Computed values

Within PBEsol+DMFT at 600 K with a fixed double counting, paramagnetic, KBaMn₄P₄ (potassium barium manganese phosphide) (#123) (double counting: fixed, kelvin: 600) is found to have a band gap of the paramagnetic state from DMFT of 0.0 eV, a maximum persistent local magnetic moment along one axis in the paramagnetic state (DMFT) of 3.1 Bohr magnetons and a largest equal-time local moment ⟨m_z²⟩^(1/2) from dynamical mean-field theory (DMFT) of 3.40 Bohr magnetons.
Within PBEsol+DMFT at 600 K with a fixed double counting, paramagnetic, LuMn₃B₂ (lutetium manganese boride) (#191) (double counting: fixed, kelvin: 600) is found to have a band gap of the paramagnetic state from DMFT of 0.0 eV, a maximum persistent local magnetic moment along one axis in the paramagnetic state (DMFT) of 1.7 Bohr magnetons and a largest equal-time local moment ⟨m_z²⟩^(1/2) from dynamical mean-field theory (DMFT) of 2.45 Bohr magnetons.
Mn₃Ni₂Si (manganese nickel silicide) (#227) (double counting: fixed, kelvin: 600) was studied in PBEsol+DMFT at 600 K with a fixed double counting, paramagnetic, where its band gap of the paramagnetic state from DMFT equals 0.0 eV, its maximum persistent local magnetic moment along one axis in the paramagnetic state (DMFT) equals 3.5 Bohr magnetons and its largest equal-time local moment ⟨m_z²⟩^(1/2) from dynamical mean-field theory (DMFT) equals 3.70 Bohr magnetons.
Within PBEsol+DMFT at 600 K with a fixed double counting, paramagnetic, LiV₂S₄ (lithium vanadium sulfide) (#58) (double counting: fixed, kelvin: 600) is found to have a band gap of the paramagnetic state from DMFT of 0.0 eV, a DFT+DMFT mass enhancement factor of 1.5, a DMFT Sommerfeld coefficient Cel/T per formula unit of 13.0 mJ/(mol K²), a maximum persistent local magnetic moment along one axis in the paramagnetic state (DMFT) of 0.4 Bohr magnetons and a largest equal-time local moment ⟨m_z²⟩^(1/2) from dynamical mean-field theory (DMFT) of 1.85 Bohr magnetons.
Within PBEsol+DMFT at 600 K with a fixed double counting, paramagnetic, rock-salt cobalt monohydride (double counting: fixed, kelvin: 600) is found to have a band gap of the paramagnetic state from DMFT of 0.0 eV, a DFT+DMFT mass enhancement factor of 2.1, a DMFT Sommerfeld coefficient Cel/T per formula unit of 23.9 mJ/(mol K²), a maximum persistent local magnetic moment along one axis in the paramagnetic state (DMFT) of 0.7 Bohr magnetons and a largest equal-time local moment ⟨m_z²⟩^(1/2) from dynamical mean-field theory (DMFT) of 1.51 Bohr magnetons.
hexagonal GaPtMn (#194) (double counting: fixed, kelvin: 600) was studied in PBEsol+DMFT at 600 K with a fixed double counting, paramagnetic, where its band gap of the paramagnetic state from DMFT equals 0.0 eV, its maximum persistent local magnetic moment along one axis in the paramagnetic state (DMFT) equals 3.7 Bohr magnetons and its largest equal-time local moment ⟨m_z²⟩^(1/2) from dynamical mean-field theory (DMFT) equals 3.85 Bohr magnetons.
Within PBEsol+DMFT at 600 K with no U on the anions, paramagnetic, MnAs2O6 (P-31m) (double counting: following, kelvin: 600) is found to have a band gap of the paramagnetic state from DMFT of 2.2 eV, a maximum persistent local magnetic moment along one axis in the paramagnetic state (DMFT) of 4.8 Bohr magnetons and a largest equal-time local moment ⟨m_z²⟩^(1/2) from dynamical mean-field theory (DMFT) of 4.85 Bohr magnetons.
NaTi₆Cl₁₆ (sodium titanium chloride) (#164) (double counting: following, kelvin: 600) was studied in PBEsol+DMFT at 600 K, paramagnetic, where its band gap of the paramagnetic state from DMFT equals 0.0 eV, its DFT+DMFT mass enhancement factor equals 3.0, its DMFT Sommerfeld coefficient Cel/T per formula unit equals 193.1 mJ/(mol K²), its maximum persistent local magnetic moment along one axis in the paramagnetic state (DMFT) equals 1.0 Bohr magnetons and its largest equal-time local moment ⟨m_z²⟩^(1/2) from dynamical mean-field theory (DMFT) equals 1.66 Bohr magnetons.
the Y-Co-Ni-Cu compound Y₂Co₉Ni₆Cu₂ (#12) (double counting: fixed, kelvin: 600) was studied in PBEsol+DMFT at 600 K with a fixed double counting, paramagnetic, where its band gap of the paramagnetic state from DMFT equals 0.0 eV, its DFT+DMFT mass enhancement factor equals 2.1, its DMFT Sommerfeld coefficient Cel/T per formula unit equals 310.2 mJ/(mol K²), its maximum persistent local magnetic moment along one axis in the paramagnetic state (DMFT) equals 0.8 Bohr magnetons and its largest equal-time local moment ⟨m_z²⟩^(1/2) from dynamical mean-field theory (DMFT) equals 1.60 Bohr magnetons.
Rb₂FeF₄ (rubidium iron fluoride) (#139) (double counting: following, kelvin: 600) was studied in PBEsol+DMFT at 600 K, paramagnetic, where its band gap of the paramagnetic state from DMFT equals 4.6 eV, its maximum persistent local magnetic moment along one axis in the paramagnetic state (DMFT) equals 3.9 Bohr magnetons and its largest equal-time local moment ⟨m_z²⟩^(1/2) from dynamical mean-field theory (DMFT) equals 3.93 Bohr magnetons.
the Cr-Fe-Ni compound CrFeNi₂ (#123) (double counting: fixed, kelvin: 600) was studied in PBEsol+DMFT at 600 K with a fixed double counting, paramagnetic, where its band gap of the paramagnetic state from DMFT equals 0.0 eV, its long-lived local magnetic moment (DMFT) equals 2.1 Bohr magnetons and its instantaneous on-site magnetic moment m_inst (DMFT) equals 2.86 Bohr magnetons.
Within PBEsol+DMFT at 600 K with a fixed double counting, paramagnetic, Ni₂H (nickel hydride) (#129) (double counting: fixed, kelvin: 600) is found to have a band gap of the paramagnetic state from DMFT of 0.0 eV, a DFT+DMFT mass enhancement factor of 2.0, a DMFT Sommerfeld coefficient Cel/T per formula unit of 16.8 mJ/(mol K²), a maximum persistent local magnetic moment along one axis in the paramagnetic state (DMFT) of 0.3 Bohr magnetons and a largest equal-time local moment ⟨m_z²⟩^(1/2) from dynamical mean-field theory (DMFT) of 1.04 Bohr magnetons.